ordered ZnSn0.5Si0.5P2 in I-4, #82 was studied in derived from a search for surface states (r2SCAN) (remark: may differ on a face or cut of like energy), where its semilocal E_g(surface)/E_g(bulk) equals 57 %.